Simulation summary

According to SevenNet-0 (machine-learned potential), cubic perovskite YAlO3 (Pm-3m) has a unit cell volume of 51.33 Å³ and a number of formula units Z of 1.

According to DFT-r2SCAN, SrCO3 (strontium carbonate) (Cmcm, No. 63) has a volume of the conventional unit cell (20 atoms) of 342.8 Å³.

At the DFT-r2SCAN level, ordered Mg0.4Hg0.6O (Imm2, No. 44) shows a cell volume (20 atoms) of 294.0 Å³ and a volume per atom of 14.70 Å³.

According to DFT-HSE06, Al2In3AsSb4 (R3m, No. 160) has a volume of the conventional unit cell (hexagonal axes, 30 atoms) of 940.0 Å³.

At the DFT-r2SCAN level, GeNbP3O12 (R3c, No. 161) shows a conventional cell volume (hexagonal axes, Z = 6) of 1349 Å³.

According to GAM, RuSrP (P4/nmm, No. 129) has a conventional cell volume of 142.6 Å³ and a number of formula units Z of 2.

According to DFT-r2SCAN, Mg23Nd6 (Fm-3m, No. 225) has a volume of the unit cell of 2993 Å³ and a number of formula units Z of 4.

According to DFT-r2SCAN, ZnAg2Tc (Fm-3m, No. 225) has a conventional cell volume of 260.0 Å³, a number of formula units Z of 4 and a volume per atom of 16.25 Å³.

According to r2SCAN+U+rVV10, Ni2CuBiO6 (Cmmm, No. 65) has a cell volume of 216.6 Å³, a number of formula units Z of 2 and a volume per atom of 10.83 Å³.

According to SevenNet-0 (machine-learned potential), cubic Laves phase Co2Hf has a unit cell volume of 326.1 Å³, a number of atoms in the cell of 24 and a volume per atom of 13.59 Å³.

At the DFT-r2SCAN level, Pd13Pt2 (P-1) shows a unit-cell volume (Z = 1) of 225.2 Å³ and a volume per atom of 15.01 Å³.

According to AM05, C15 Ni2Pu (Fd-3m, No. 227) (remark: doubtful: the run may have ended in a false, metastable or unconverged electronic or spin state) has a unit cell volume of 310.0 Å³ and a number of formula units Z of 8.

At the MACE-MPA-0 (machine-learned potential) level, TiFe (Cmmm) shows a conventional cell volume of 159.1 Å³ and a number of formula units Z of 6.

According to MACE-MPA-0 (machine-learned potential), AgNb5 (Cmmm, No. 65) has a cell volume of 216.8 Å³ and a number of formula units Z of 2.

According to DFT-PBE, GaYN2 (P4/mmm, No. 123) has a volume of the conventional unit cell (4 atoms) of 51.50 Å³.

At the DFT-PBEsol level, ZrCu2P2 (P-3m1, No. 164) shows a conventional cell volume of 75.21 Å³ and a number of formula units Z of 1.